Computed values

| Formula | Space group | Theory | Result |
|---|---|---|---|
| CuHf | P4/nmm, no. 129 | PBEsol | cell volume (Z = 2) 65.33 Å³ |
| Sc6O5N | Pmmm, no. 47 | r2SCAN | cell volume (Z = 1) 132.5 Å³ |
| Ta2Zr6C7 | Fm-3m, no. 225 | r2SCAN | cell volume 793.2 Å³; number of atoms in the cell 60 |
| IrVZr | Amm2, no. 38 | r2SCAN | cell volume (Z = 8) 397.2 Å³ |
| HfZn2GeO6 | R3, no. 146 | PBE | cell volume (hexagonal axes, 30 atoms) 326.4 Å³ |
| Zr2TaSe6 | P-3m1, no. 164 | r²SCAN+rVV10 | cell volume 219.1 Å³; number of formula units Z 1 |
| AuMg3 | P-6m2 | AM05 | cell volume 81.76 Å³; number of atoms in the cell 4 |
| MgTaPt2 | P4/mmm | r2SCAN | cell volume (4 atoms) 63.28 Å³; volume per atom 15.82 Å³ |